* orthorhombic YZrCu4 (space group Pmmm): DFT (r2SCAN) ΔE_f -0.1 eV/atom
* triclinic copper silicofluoride (space group P-1): r2SCAN+U ΔE_f -2.8 eV/atom
* orthorhombic Ca3Zn2Sn3 (space group Cmcm): DFT (r2SCAN) ΔE_f -0.6 eV/atom
* monoclinic Sr2Hf2ZrO8 (space group C2/m): DFT (r2SCAN) ΔE_f -3.6 eV/atom